[DFT (r2SCAN)] disodium tellurate (Na₂TeO₄) (space group Pbcn): shear modulus = 34.9 GPa, Young's modulus = 90.2 GPa, Poisson ratio = 0.29, density = 4.34 g/cm³, hydrostatic bulk modulus = 69.8 GPa, universal anisotropy index = 1.1; vs experiment: density 4.28 g/cm³ (orthorhombic, measured density)
[r2SCAN+rVV10 shifted to the HSE06 gap] Cs2RbH3 (space group I4/mmm): refractive index at 589 nm (across c) = 1.74, refractive index at 589 nm (along c) = 1.73
[DFT (r2SCAN)] CaNb2O3(PO4)2 (space group C2/c): field gradient Vzz (Ca) = 1.75 ×10²¹ V/m², field gradient's asymmetry (Ca) = 0.32, quadrupole coupling size (Ca) = 1.72 MHz, highest NQR line (Ca) = 0.365 MHz, field gradient Vzz (Nb) = 4.62 ×10²¹ V/m², field gradient's asymmetry (Nb) = 0.66
[r2SCAN+rVV10] BaCuSnAs2 (space group C2/m): interband ε2 (3 eV) = 14, interband ε2 (5 eV) = 9.7
[DFT (r2SCAN)] K₂MgZrMo₄O₁₆ (space group C2/m): mean Bader basin volume (K) = 19.7 Å³, mean Bader basin volume (Mg) = 4.7 Å³, mean Bader basin volume (Zr) = 10.1 Å³, mean Bader basin volume (Mo) = 11.4 Å³, mean Bader basin volume (O) = 18.7 Å³
[DFT (r2SCAN)] C14 Laves phase TbTc₂, (101̄1) surface, terminated by a half-occupied layer of Tc over TbTc: outer atoms move out from slab middle (Tc) = -0.21 Å
[GW (G0W0 from r2SCAN)] AgCd₂AlTe₄ (space group I4̄2m): theoretical band gap = 2.01 eV
[MACE-MPA-0 (machine-learned potential)] Sc₄HfZrIn₂ (space group I4/mmm): bulk modulus = 75 GPa